First-principles data

Compound & Symmetry & System & Theory & Result \\
\hline
tetragonal Na$_2$InGaS$_4$ (sodium indium gallium sulfide) & I$\bar{4}$ & - & GW (G0W0 from PBEsol) & calculated min. direct gap 3.629 eV \\
CuCr2O6 & P-1 & - & r2SCAN meta-GGA & saturation magnetisation μ_0M_s 0.11 T \\
Cs4SrF6 & R-3c & - & r2SCAN meta-GGA & DOS effective mass m$_d$* of the conduction band 0.51 m_0; N$_C$ (300 K) 9.2e+18 cm⁻³; energy offset of the second conduction band from the first 0.65 eV; effective mass (holes) 6.3 m_0; hole DOS mass m$_{dh}$ 5.9 m_0; effective density of states at the valence band edge at room temperature 3.6e+20 cm⁻³ \\
orthorhombic Bi$_2$InS$_4$ (bismuth indium sulfide) & Pbam & - & r2SCAN meta-GGA & unscreened Drude plasma energy 2.68 eV; minimum principal-axis bare plasma energy ħω_p,min 2.32 eV; lowest plasmon frequency 17.50 eV; total solar absorptance of an opaque surface 66 %; visible transmittance T$_{vis}$ at a film thickness of 10 nm 50 %; hyperbolic window width 0.00 eV \\
monoclinic Cs$_2$SiS$_3$ & C2/m & - & HSE06 hybrid DFT & calculated smallest direct band-gap energy E$_g$,dir 4.11 eV; calculated band gap with SOC 4.07 eV \\
rhombohedral VTiCN & R3m & under 5 GPa & GFN1-xTB (tight binding) & min. optical phonon freq. at Γ (imag. as negative) 191.4 cm^-1 \\
monoclinic V$_3$O$_7$ (trivanadium heptaoxide) & C2/c & - & r2SCAN+U & bulk elastic modulus 83 GPa \\
Sc2W2C3 & C2/m & - & r2SCAN meta-GGA & imaginary part of the interband dielectric function at 0.5 eV 48; imaginary part of the interband dielectric function at 0.75 eV 36; imaginary part of the interband dielectric function at 1 eV 28; imaginary part of the interband dielectric function at 1.25 eV 20; imaginary part of the interband dielectric function at 1.5 eV 18; imaginary part of the interband dielectric function at 2 eV 17 \\
monoclinic intermetallic Ag$_5$Zn$_2$Ga$_4$ & C2/m & - & HSE06 hybrid DFT & calculated E$_g$ 0.00 eV \\
monoclinic Tl$_8$HfMo$_6$O$_{24}$ (thallium hafnium molybdenum oxide) & C2/m & - & r2SCAN meta-GGA & crystallographic density D$_x$ 6.53 g cm⁻³ \\
Ba6Ca7H26 & C2/m & - & derived from the RPA on formation and cohesion (on r2SCAN's orbitals) & ΔE$_f$ per H atom (RPA) -0.816 eV \\
tetragonal intermetallic La$_3$ZnCd$_2$ & P4/mmm & - & PET-MAD-S 1.6 (machine-learned potential) & ΔH$_f$ -0.35 eV per atom \\